Compound  Space group  System  Method  Remark  Result
H6 Na4 Os1  R-3c, no. 167  300 K  r2SCAN  -  force from third-order IFCs as % of that from second-order IFCs at classical thermal displacements 24; coherence contribution to lattice thermal conductivity in percent 7
Pm-3m NiAl(110) on P4/nmm BaZrN2(001)  -  -  r2SCAN+rVV10  this method failed a lab check: work of separation  work per unit area to separate the interface into two free surfaces 1.38 J/m^2